Computed values

half-Heusler NbIrGe / r2SCAN / electronic contribution to the dielectric constant 18.9 / ionic part of the relative permittivity 9.03 / refractive index n 4.35 / Δn 0.000 / reflectance R (hν < Eg) 0.392 / electronic polarizability 11.0 Å³ per formula unit
BaCo2(P2O7)2 (space group P-1) / r2SCAN+U and HSE06 / electronic contribution to the dielectric constant 3.18 / ionic part of the relative permittivity 6.16 / refractive index n 1.78 / Δn 0.075 / reflectance R (hν < Eg) 0.079 / electronic polarizability 28.1 Å³ per formula unit
orthorhombic distrontium silicide / r2SCAN / electronic contribution to the dielectric constant 12.4 / ionic part of the relative permittivity 12.6 / refractive index n 3.52 / Δn 0.103 / reflectance R (hν < Eg) 0.311 / electronic polarizability 18.9 Å³ per formula unit
SrBi2HfO6 (space group R3) / r2SCAN / electronic contribution to the dielectric constant 5.02 / ionic part of the relative permittivity 29.2 / refractive index n 2.24 / Δn 0.066 / reflectance R (hν < Eg) 0.147 / electronic polarizability 21.5 Å³ per formula unit
Ca4SbAsO (space group I4mm) / HSE06 / electronic contribution to the dielectric constant 7.00 / refractive index n 2.65 / Δn 0.060 / reflectance R (hν < Eg) 0.204 / electronic polarizability 27.1 Å³ per formula unit
CaCrO4 (calcium chromate(VI)) (space group Cmcm) / HSE06 / electronic contribution to the dielectric constant 3.01 / refractive index n 1.74 / Δn 0.065 / reflectance R (hν < Eg) 0.072 / electronic polarizability 8.73 Å³ per formula unit
MnIn(BO3)2 (space group P-1) / r2SCAN+U and HSE06 / electronic contribution to the dielectric constant 3.77 / ionic part of the relative permittivity 5.87 / refractive index n 1.94 / Δn 0.230 / reflectance R (hν < Eg) 0.103 / electronic polarizability 11.2 Å³ per formula unit
NiMnV2O7 (space group C2) / HSE06 / electronic contribution to the dielectric constant 4.85 / refractive index n 2.20 / Δn 0.060 / reflectance R (hν < Eg) 0.141 / electronic polarizability 18.0 Å³ per formula unit